First-principles data

Q: What does r2SCAN give for SrGaGeH in P3m1?
A: The rms displacement along one axis at 298 K (Sr) is 0.100 Å, the rms displacement along one axis at 298 K (Ga) is 0.092 Å, the rms displacement along one axis at 298 K (Ge) is 0.093 Å and the rms displacement along one axis at 298 K (H) is 0.153 Å.

Task: estimate the mBEEF result for Pd4S in P-42_1c (remark: doubtful: it includes the strain energy of another functional's geometry).
Answer: energy of formation -0.18 eV per atom
In experiments on it, the formation enthalpy is -67 kJ/mol (298 K).